According to r2SCAN+rVV10, SnBiO₂Cl [I4mm, tetragonal] has a total magnetic moment of 0.00 μB/formula unit. At the DFT (PBEsol) level, Cu₂OsHf₃ [P3̄m1, trigonal] shows a total spin moment of 0.00 μB/formula unit.